Calculated properties

With r2SCAN+SOC, we obtain for tetragonal Zr$_{4}$FeSi (space group P4/mcc, no. 124) a m$_{orb}$(Zr) for M ∥ c of -0.005 μB, a m$_{orb}$(Fe) for M ∥ c of 0.040 μB and an orbital magnetic moment of iron with spins along the a axis of 0.037 μB.